## Ba₂ClF₃ (#224)
LDA results
remark: doubtful
hole conductivity effective mass (directional harmonic mean): 2.461 m0

## M'-YTaO₄ (#13)
PBE results
hole conductivity effective mass (directional harmonic mean): 1.896 m0

## hexagonal Y₂O₃ (#164)
rSCAN results
remark: doubtful
hole conductivity effective mass (directional harmonic mean): 0.938 m0

## Cd₅MgS₆ (#8)
GLLB-SC results
hole conductivity effective mass (directional harmonic mean): 0.460 m0

## YScIn₂N₄ (#119)
optB88-vdW results
remark: doubtful
hole conductivity effective mass (directional harmonic mean): 0.832 m0

## SnGe₆SeTe₆ (#8)
PBEsol results
hole conductivity effective mass (directional harmonic mean): 0.279 m0

## MgHg₂Te₃ (#156)
r2SCAN results
hole conductivity effective mass (directional harmonic mean): 0.094 m0

## YLuO3 (Pm-3m)
PBE results
hole conductivity effective mass (directional harmonic mean): 0.621 m0